First-principles data

Compound	Space group	Functional	Result
CIN	#160	HSE06+D3	conventional cell volume (hexagonal axes) 253.7 Å³; number of atoms in the cell 9; volume per atom 28.19 Å³
Al5N2P3	#160	DFT-PBEsol	volume of the conventional unit cell (hexagonal axes) 482.4 Å³; number of atoms in the cell 30
LaMnSi3	#107	PET-OMat-S (machine-learned potential)	cell volume V 175.7 Å³; number of atoms in the cell 10
CrHO2	#6	DFT-PBEsol	unit cell volume (4 atoms) 33.18 Å³; volume per atom 8.294 Å³
BaCsNbS4	#11	r²SCAN+rVV10	volume of the unit cell (Z = 2) 449.8 Å³; volume per atom 32.13 Å³
IrMn4Pt3Sn4	#215	TM	cell volume V 230.1 Å³; number of formula units Z 1
ScGa2Al3N6	P1	MACE-MPA-0 (machine-learned potential)	cell volume V 139.1 Å³; number of formula units Z 1; volume per atom 11.59 Å³
CaNi2Sb2	P4/nmm	DFT (r2SCAN)	conventional cell volume 197.4 Å³; number of atoms in the cell 10
GeMg2Rh4Zr	#123	SevenNet-0 (machine-learned potential)	unit cell volume (8 atoms) 124.1 Å³
Ga4Se3Te3	#1	PET-OMat-S (machine-learned potential)	volume of the conventional unit cell 300.2 Å³; number of atoms in the cell 10; volume per atom 30.02 Å³
RbSn2As3O12	R-3	DFT (r2SCAN)	unit-cell volume (hexagonal axes, 108 atoms) 1592 Å³
NRu2	#136	PET-OMat-S (machine-learned potential)	conventional cell volume (Z = 2) 70.21 Å³